Computed values

With r2SCAN+rVV10, we obtain for Na2MgSnS4 (P2/m) a unit cell volume (8 atoms) of 159.8 Å³.
With r²SCAN, we obtain for double perovskite Ba2ScNbO6 a unit cell volume (40 atoms) of 559.2 Å³.
Calculations on ScBiV2O8 (I-4m2, #119) with LDA yield a unit cell volume (24 atoms) of 298.4 Å³ and a volume per atom of 12.43 Å³.
With SevenNet-0 (machine-learned potential), we obtain for Ba3Sr3La2In8 (I4/mmm, #139) a unit cell volume of 1113 Å³ and a number of formula units Z of 2.
With HSE06, we obtain for HfPt2Cu (P4/mmm, #123) a unit cell volume (4 atoms) of 62.36 Å³.
Calculations on Fr3Mg2H7 (I4/mmm) with r²SCAN yield a unit cell volume (Z = 2) of 448.8 Å³.
With r²SCAN, we obtain for Ga2Al2BiSb3 (C2, #5) a unit cell volume (Z = 2) of 477.8 Å³ and a volume per atom of 29.86 Å³.
With GGA-PBE, we obtain for CdZn3Te4 (P3m1, #156) a unit cell volume of 249.2 Å³, a number of formula units Z of 1 and a volume per atom of 31.15 Å³.
Calculations on ordered GeS0.2Se0.4Te0.4 (R-3m, #166) with PET-OMat-S (machine-learned potential) yield a unit cell volume (hexagonal axes, 30 atoms) of 715.7 Å³.
Calculations on CoCu2In3 (C2/m) with HSE06 yield a unit cell volume of 192.2 Å³, a number of atoms in the cell of 12 and a volume per atom of 16.02 Å³.
With r²SCAN, we obtain for HgIn4SnS8 (R3m, #160) a unit cell volume (hexagonal axes, 42 atoms) of 1017 Å³ and a volume per atom of 24.22 Å³.
With HSEsol, we obtain for Ag8Hg3MnGe4O16 (Imm2, #44) a unit cell volume of 930.6 Å³, a number of atoms in the cell of 64 and a volume per atom of 14.54 Å³.
With MACE-MPA-0 (machine-learned potential), we obtain for Ta2Rh2In (I4/mmm, #139) a unit cell volume of 172.2 Å³ and a number of atoms in the cell of 10.
Calculations on bcc elemental iron with GGA-PBEsol yield a unit cell volume of 21.69 Å³ and a number of atoms in the cell of 2.
With r2SCAN+U, we obtain for KV3O7 (Pmmn, #59) a unit cell volume (22 atoms) of 328.0 Å³ and a volume per atom of 14.91 Å³.
Calculations on ZnIn2Te4 (zinc indium telluride) (P2/m, #10) with r2SCAN+rVV10 yield a unit cell volume of 458.6 Å³ and a number of formula units Z of 2.
With r²SCAN, we obtain for CaPb3 (Pm-3m, #221) a unit cell volume (4 atoms) of 118.6 Å³.
Calculations on Pd4Se (P-42_1c, #114) with r²SCAN yield a unit cell volume (Z = 2) of 158.2 Å³ and a volume per atom of 15.82 Å³.
Calculations on Al2BAs3 (P3m1, #156) with WC yield a unit cell volume of 119.0 Å³ and a number of atoms in the cell of 6.
With SevenNet-l3i5 (machine-learned potential), we obtain for TiSiO4 (titanium orthosilicate) (P2, #3) a unit cell volume (Z = 3) of 305.1 Å³.
Calculations on HfAu (P4/mmm, #123) with r²SCAN yield a unit cell volume of 38.80 Å³, a number of formula units Z of 1 and a volume per atom of 19.40 Å³.
Calculations on Ca5Mg3C16 (Fmmm) with r²SCAN yield a unit cell volume (96 atoms) of 1503 Å³ and a volume per atom of 15.65 Å³.
With r²SCAN, we obtain for Hf4GeSb7 (Pm) a unit cell volume (12 atoms) of 277.1 Å³.
With rev-vdW-DF2, we obtain for Pt2Cu3Ni3 (Fmmm, #69) a unit cell volume (Z = 4) of 393.5 Å³.
Calculations on CaAgBi (P4/nmm) with PET-OMat-S (machine-learned potential) yield a unit cell volume of 165.9 Å³ and a number of atoms in the cell of 6.
With r²SCAN, we obtain for MgW2MoN6 (R3m) a unit cell volume (hexagonal axes) of 286.8 Å³ and a number of atoms in the cell of 30.
Calculations on Ga2AlPSb2 (I-4m2, #119) with r²SCAN yield a unit cell volume of 254.2 Å³ and a number of atoms in the cell of 12.
With optB86b-vdW, we obtain for NaCrSi2O6 (C2/c) a unit cell volume (40 atoms) of 422.8 Å³.
With GGA-PBE, we obtain for Te2Se (P1, #1) a unit cell volume of 96.49 Å³, a number of atoms in the cell of 3 and a volume per atom of 32.16 Å³.
With r²SCAN, we obtain for Na2LiB5P2O14 (P21/m) a unit cell volume (48 atoms) of 568.3 Å³.
Calculations on Ca4SbNbS8 (C2/m, #12) with PET-OMat-S (machine-learned potential) yield a unit cell volume of 693.3 Å³, a number of formula units Z of 2 and a volume per atom of 24.76 Å³.
With GFN1-xTB (tight binding), we obtain for wurtzite gallium monoarsenide a unit cell volume of 96.31 Å³, a number of formula units Z of 2 and a volume per atom of 24.08 Å³.